DFT results

r2SCAN+rVV10 gives Sc2Te5O13 (P-1) (T = 600 K) an a-axis κ_ph within one 100 nm crystallite of 1.5 W m-1 K-1, a single-grain lattice thermal conductivity κ_l (b axis, 100 nm grain) of 1.1 W m-1 K-1 and a grain-interior phonon thermal conductivity parallel to c at 100 nm grain size of 1.1 W m-1 K-1.

PBEsol gives RbLi2Bi (Fm-3m) a lowest zone-center optical phonon frequency (negative if imaginary) of 81.07 cm^-1.

r2SCAN+rVV10 predicts that Cs4PtTe (Pmn2_1) has a net spin moment of 0.00 μB per atom.

r²SCAN gives TbNiAl (P-62m) an interband imaginary permittivity ε″ at 3 eV of 14 and an interband imaginary permittivity ε″ at 5 eV of 6.9.

DD-RSH-CAM gives a N vacancy (VN) in CuC3NH4I (P-1) a (0/−) thermodynamic transition level above the valence band edge of 2.25 eV and a (0/−) thermodynamic transition level below the conduction band edge of 1.11 eV.

r2SCAN+rVV10 predicts that hexagonal Zr5Si3(10-10) on top of tetragonal MnIr(112) has a work per unit area to separate the interface into two free surfaces of 4.64 J/m^2, a minimum distance across the interface d_min of 2.34 Å and a work function difference (Zr5Si3 minus MnIr) of -0.671 eV.

AM05 predicts that HfAlIr2 (Fm-3m) has a DOS near E_F (about ±0.2 eV) of 0.888 states/eV per atom and a ⟨v_F⟩ of 3.282 10⁵ m/s.

PBEsol predicts that a neutral Mn vacancy (Vac_{Mn}) (next to 4 Cr and 4 V) in VCr2Mn3 (P4/mmm) (24-site supercell) has a DOS near E_F (about ±0.4 eV) of 1.232 states/eV per atom.

r2SCAN+rVV10 predicts that Sr2RhBiN (P4/mmm) has an interband imaginary permittivity ε″ at 3 eV of 6.0 and an interband imaginary permittivity ε″ at 5 eV of 5.7.

r2SCAN with HSE06 band edges gives a Nb-on-Ag antisite (NbAg) in AgNb3O8 (Ibam) (remark: further charges may be stable) a full width at half maximum of the emission band at 300 K for hole capture at charge +3 of 0.59 eV.

r2SCAN with HSE06 band edges gives a Sr vacancy (VSr) in BaSr4Au2O8 (I4/mmm) (remark: further charges may be stable) a (−/2−) thermodynamic transition level above the valence band edge of 0.95 eV and a (−/2−) thermodynamic transition level below the conduction band edge of 2.07 eV.

r2SCAN shifted to the HSE06 gap predicts that Ba2Ti6O11N2 (Cm) has an index of refraction at 589 nm along a principal axis tilted 26° from a of 2.33, a 589 nm refractive index for polarization 34° off the c-axis of 2.44 and a refractive index at 589 nm for light polarized along b of 2.60.

r²SCAN gives Sc11Ni4Al9 (Cmmm) a ρλ product along the least favorable axis of 56.7 ×10⁻¹⁶ Ω m².

r2SCAN with HSE06 band edges gives Au3In on InGaP2(001) (remark: this method failed its lab check) an n-type Schottky barrier height of 1.03 eV and a p-type Schottky barrier height of 0.71 eV.

PBEsol predicts that ScCdPt4 (F-43m) has a V/N of 17.1 Å3/atom.

r²SCAN predicts that Sc4NiCu2Zn (R-3m) has a K_0 of 96 GPa.

r2SCAN+U gives Cu2VO4(OH) (P2_12_12_1) a largest local spin moment inside an integration sphere of 0.73 Bohr magnetons, an average spin splitting in the highest 1 eV of occupied states of 0.007 eV, a splitting between spin-up and spin-down bands averaged over the bottom 1 eV of empty states of 0.00 eV and an energy of the lowest competing magnetic order relative to the lowest altermagnetic order of 0.2 meV per magnetic atom.

r2SCAN+rVV10 with HSE06 band edges predicts that a Zr dopant on a Nd site (ZrNd) in KNdS2 (R-3m) (at the defect's most favorable μ limit) (remark: further charges may be stable) has a formation energy (E_F = E_g/2) of -0.63 eV.

r²SCAN gives TmAlSi(111) (Cmcm) a work function Φ of 4.30 eV.

r2SCAN+U predicts that Li4MnFe3(BO3)4 (P1) has a 2p orbital population per O atom (occupied states) of 5.1 and an occupied O 2p band center relative to the valence band maximum of -4.58 eV.

r²SCAN gives BaAlSi (P6_3/mmc) a plasma energy ħω_p of 3.33 eV, an rms band velocity at the Fermi level of 5.08 ×10⁵ m/s, a ρ_0λ product of 22.8 ×10⁻¹⁶ Ω m², a lowest Drude plasma frequency of 2.19 eV, a ħω_p (max) of 3.77 eV and a figure of merit ρλ along the optimal transport axis of 18.0 ×10⁻¹⁶ Ω m².

r²SCAN predicts that Zr vacancy in monoclinic ZrO2 (P21/c) (remark: the host may rearrange around v_Zr(-1); v_Zr can rearrange into a lower defect) has a metastable (−/2−) thermodynamic transition level above the valence band edge of 1.31 eV.

r²SCAN predicts that Cs2TlCl5 (I4mm) (+1.5% uniaxial strain along [110]) has an electron effective mass m* of 0.71 m_e.

r²SCAN predicts that a neutral Zn vacancy (VZn) in Zn4P6ON12 (I-43m) (Zn-rich regime) has a defect formation energy without geometry optimisation of 6.30 eV and a ΔM_tot of 2 Bohr magnetons.

r²SCAN predicts that Y3Ru3Zn8 (Immm) has an elastic tensor component C11 of 166 GPa, an elastic tensor component C12 of 70.9 GPa, an elastic tensor component C13 of 81.0 GPa, an elastic tensor component C22 of 144 GPa, an elastic tensor component C23 of 78.1 GPa and an elastic tensor component C33 of 154 GPa.

r2SCAN+rVV10 gives Cu3AlAs2 (Cm) a computed band gap of 0.00 eV.

LDA predicts that Ni3In2Sn3 (R-3m) has a V/N of 18.0 Å3/atom.

PBEsol+SOC predicts that L12 FePd3 (Pm-3m) (uniaxial strain ε = -0.8% along [110]) has a net spin moment of 1.07 μB per atom. When unstrained FePd3 (Cu3Au type, Pm-3m) is measured, the saturation moment per atom is 1.09 μB (0 K, ordered state).

r²SCAN predicts that LaRu4P12 (Im-3) has a mean on-site force constant Φ_ii of La of 79 N/m, a mean on-site force constant Φ_ii of Ru of 299 N/m and a mean on-site force constant Φ_ii of P of 206 N/m.

r2SCAN+rVV10 predicts that K4La3BiS8 (R-3m) has a NN Bi–S separation of 2.87 Å, a NN La–S separation of 2.89 Å and a NN K–S separation of 3.20 Å.

MS0 gives a neutral Sn vacancy (VSn) (4-fold site) in BaSn4Sb2 (R-3m) (28-site supercell) (remark: doubtful) a DOS near E_F (about ±0.4 eV) of 0.403 states/eV per atom.

r²SCAN gives YAg5Ga7 (Imm2) a N(E_F) of 0.26 per eV per atom.